Computed values

| crystal | space group | method | remark | result |
|---|---|---|---|---|
| SnBi | Pm-3m | DFT (r2SCAN) | - | cell volume 58.27 Å³; number of atoms in the cell 2; volume per atom 29.14 Å³ |
| TlInRe2O8 | P-3m1 | DFT (r2SCAN) | - | cell volume (12 atoms) 271.1 Å³; volume per atom 22.59 Å³ |
| ordered W0.75Mo0.25Te2 | P-6m2 | r²SCAN+rVV10 | - | cell volume 308.3 Å³; number of atoms in the cell 12 |
| KRbZnSnTe4 | I222 | PET-MAD-S 1.6 (machine-learned potential) | - | cell volume 555.7 Å³; number of atoms in the cell 16 |
| Pb2ZnS3 | Cmcm | PET-MAD-S 1.6 (machine-learned potential) | - | cell volume 569.5 Å³; number of atoms in the cell 24 |
| InGaO3 | Cm | MACE-MPA-0 (machine-learned potential) | - | cell volume 254.1 Å³; number of atoms in the cell 20; volume per atom 12.70 Å³ |
| NaMnCrBr6 | F-43m | r²SCAN+U | - | cell volume (36 atoms) 1106 Å³ |
| Ca2BiNbO6 | Pmm2 | SevenNet-0 (machine-learned potential) | - | cell volume (10 atoms) 169.6 Å³ |
| K3Sr | Pm-3m | MACE-MPA-0 (machine-learned potential) | - | cell volume (4 atoms) 273.5 Å³ |
| rosiaite-type PbSb2O6 | - | rev-vdW-DF2 | - | cell volume 139.9 Å³; number of atoms in the cell 9; volume per atom 15.54 Å³ |
| cooperite (PtS) | - | PBE+D3 | - | cell volume 73.76 Å³; number of atoms in the cell 4 |
| HfYB4 | Pmmm | mBEEF | - | cell volume (6 atoms) 64.76 Å³ |
| BaMg | Pm-3m | DFT (PBEsol) | - | cell volume 78.42 Å³; number of formula units Z 1 |
| wurtzite-derived CdGeN2 | - | r²SCAN+rVV10 | - | cell volume 208.2 Å³; number of atoms in the cell 16 |
| Cs2TeI4 | I4/mmm | DFT (r2SCAN) | - | cell volume 756.4 Å³; number of formula units Z 2 |
| wurtzite InN | P6_3mc | SevenNet-0 (machine-learned potential) | - | cell volume 64.32 Å³; number of formula units Z 2; volume per atom 16.08 Å³ |
| CoGeAs | P2_1/c | DFT (r2SCAN) | - | cell volume 181.0 Å³; number of formula units Z 4; volume per atom 15.08 Å³ |
| MgCdHgTe3 | Cm | DFT (PBEsol) | - | cell volume (12 atoms) 408.7 Å³ |
| NbIrCo2 | P4/mmm | PET-OMat-S (machine-learned potential) | - | cell volume (Z = 1) 52.80 Å³ |
| TiCuZnSn | Pmmm | DFT (r2SCAN) | - | cell volume 63.55 Å³; number of formula units Z 1 |
| Eu2MgF6 | P-3m1 | DFT (r2SCAN) | - | cell volume (9 atoms) 113.1 Å³ |
| Ti4ZnAlC2 | Amm2 | MACE-MPA-0 (machine-learned potential) | - | cell volume 222.9 Å³; number of atoms in the cell 16; volume per atom 13.93 Å³ |
| L12 PdAu3 | Pm-3m | DFT (r2SCAN) | - | cell volume (Z = 1) 67.32 Å³ |
| Cr3Si | Fm-3m | MS2 | doubtful | cell volume (16 atoms) 185.7 Å³; volume per atom 11.61 Å³ |
| Fe2Co3Ni2 | R3m | PET-OMat-S (machine-learned potential) | - | cell volume (hexagonal axes, Z = 3) 232.3 Å³ |
| Cu2Al3 | P-3m1 | EAM (force field) | - | cell volume (5 atoms) 68.62 Å³ |
| Zr3TaSi4 | Pm | r²SCAN+SOC | - | cell volume 135.4 Å³; number of formula units Z 1 |
| Cr3NiSb4 | Fmm2 | DFT (r2SCAN) | - | cell volume 1278 Å³; number of atoms in the cell 64 |
| CaFeRhP2 | C2 | DFT (r2SCAN) | - | cell volume 449.2 Å³; number of formula units Z 6 |
| NaZr2BiTe2 | R-3m | HISS | - | cell volume (hexagonal axes, 18 atoms) 499.3 Å³; volume per atom 27.74 Å³ |
| PbHg2ZnTe4 | Pmm2 | DFT (PBEsol) | - | cell volume (Z = 1) 280.9 Å³; volume per atom 35.11 Å³ |
| Na3P | Immm | DFT (PBEsol) | - | cell volume 165.0 Å³; number of atoms in the cell 8 |